Task: estimate the DFT-r2SCAN result for Bi4Ni4ZrHf2 [I-42m, #121].
Answer: E_above_hull 0.0 meV/atom, E_coh 4.59 eV/atom, mass density 10.82 g cm⁻³ and formation enthalpy with spin-orbit coupling -0.345 eV/atom